Simulation summary

At the HISS level, tetragonal C4N2Nb3Ti3 (P4mm, tetragonal) shows a DOS near EF (about ±0.4 eV) of 0.272 states/eV per atom.
According to DFT (r2SCAN), monoclinic C4CoKO4 (C2/c, monoclinic) has an E_above_hull of 272 meV atom⁻¹, a cohesive energy Ec of 5.62 eV atom⁻¹ and a ρ of 1.99 g/cm3.